With r²SCAN, we obtain for CsGaHP₃O₁₀ (space group C2, monoclinic) (remark: has imaginary modes) an electronic permittivity of 2.41, a refractive index of 1.55, a birefringence of 0.024, a reflectance below the gap of 0.047, an electronic polarisability of 17.5 Å³ per formula unit and a highest polar longitudinal frequency of 1379 cm-1.
With HSE, we obtain for Co₂VO₃(PO₄) (space group Cm, monoclinic) an electronic permittivity of 3.99, a refractive index of 2.00, a birefringence of 0.058, a reflectance below the gap of 0.111 and an electronic polarisability of 14.9 Å³ per formula unit.
Calculations on CeB₄O₆(OH)₂Cl (space group Cc, monoclinic) with HSE yield an electronic permittivity of 2.83, a refractive index of 1.68, a birefringence of 0.039, a reflectance below the gap of 0.065 and an electronic polarisability of 15.6 Å³ per formula unit.
Calculations on Cu2InGaSe4 (space group I-4) with r²SCAN yield an electronic permittivity of 10.6, an ionic permittivity of 2.70, a refractive index of 3.25, a birefringence of 0.014, a reflectance below the gap of 0.281 and an electronic polarisability of 33.7 Å³ per formula unit.
Calculations on the magnesium bismuth antimonide Mg₃BiSb (space group P3m1, trigonal) with r2SCAN and r2SCAN+rVV10 yield an electronic permittivity of 12.8, an ionic permittivity of 14.3, a refractive index of 3.58, a birefringence of 0.246, a reflectance below the gap of 0.317 and an electronic polarisability of 25.4 Å³ per formula unit.
With r²SCAN, we obtain for Sr₃(BO₃)₂ (space group Pnnm, orthorhombic) an electronic permittivity of 2.82, an ionic permittivity of 5.48, a refractive index of 1.68, a birefringence of 0.022, a reflectance below the gap of 0.064 and an electronic polarisability of 14.4 Å³ per formula unit.
With PBEsol+U, we obtain for the calcium titanium oxide CaTi₂O₄ (space group Cmcm, orthorhombic) an electronic permittivity of 4.86, an ionic permittivity of 12.7, a refractive index of 2.21, a birefringence of 0.011, a reflectance below the gap of 0.141 and an electronic polarisability of 10.4 Å³ per formula unit.
With HSE, we obtain for the calcium aluminum arsenide Ca₃Al₂As₄ (space group C2/c, monoclinic) an electronic permittivity of 8.23, a refractive index of 2.87, a birefringence of 0.140, a reflectance below the gap of 0.233 and an electronic polarisability of 36.7 Å³ per formula unit.
With r²SCAN, we obtain for the indium aluminum antimonide In₃AlSb₄ (space group P4̄3m, cubic) an electronic permittivity of 13.33.
With r²SCAN, we obtain for PrOBr (space group P4/nmm, tetragonal) an electronic permittivity of 4.26, an ionic permittivity of 8.33, a refractive index of 2.06, a birefringence of 0.093, a reflectance below the gap of 0.121 and an electronic polarisability of 8.07 Å³ per formula unit.
Calculations on the strontium tin oxide Sr₄Sn₄O₁₁ (space group P1, triclinic) with r²SCAN yield an electronic permittivity of 5.06, an ionic permittivity of 18.2, a refractive index of 2.25, a birefringence of 0.179, a reflectance below the gap of 0.148 and an electronic polarisability of 36.9 Å³ per formula unit.
With r2SCAN and r2SCAN+rVV10, we obtain for Cd3TeS2 (space group Fdd2) an electronic permittivity of 6.28, an ionic permittivity of 3.56, a refractive index of 2.51, a birefringence of 0.012, a reflectance below the gap of 0.185 and an electronic polarisability of 25.5 Å³ per formula unit.
With r2SCAN and r2SCAN+rVV10, we obtain for Ca4SnSe5 (space group C2/m) an electronic permittivity of 6.41, an ionic permittivity of 13.5, a refractive index of 2.53, a birefringence of 0.046, a reflectance below the gap of 0.188 and an electronic polarisability of 40.2 Å³ per formula unit.
Calculations on the yttrium zinc fluoride YZnF₅ (space group C2/c, monoclinic) with r²SCAN yield an electronic permittivity of 2.21, an ionic permittivity of 5.92, a refractive index of 1.49, a birefringence of 0.019, a reflectance below the gap of 0.038 and an electronic polarisability of 6.95 Å³ per formula unit.
Experimentally, NaLa(SO4)2·H2O (P3121) has a refractive index of 1.586 (single crystal, at 589 nm, along c). Calculations on NaLa(SO₄)₂·H₂O (space group P3₁21, trigonal) with r²SCAN (remark: has imaginary modes) yield an electronic permittivity of 2.55, a refractive index of 1.60, a birefringence of 0.048, a reflectance below the gap of 0.053, an electronic polarisability of 15.2 Å³ per formula unit and a highest polar longitudinal frequency of 3783 cm-1.
With HSE, we obtain for the mercury cadmium selenide HgCd₃Se₄ (space group Pmn2₁, orthorhombic) an electronic permittivity of 6.69, a refractive index of 2.59, a birefringence of 0.021, a reflectance below the gap of 0.196 and an electronic polarisability of 35.7 Å³ per formula unit.